DFT results

MgPd2Al (P4/mmm) | r2SCAN | quadrupole asymmetry parameter for aluminum: 0.00 | Al NQCC (absolute value): 2.40 MHz | highest nuclear quadrupole resonance frequency of aluminum: 0.721 MHz
I₈InSn₃ (R-3m, rhombohedral) | r2SCAN+rVV10 | quadrupole asymmetry parameter for tin: 0.01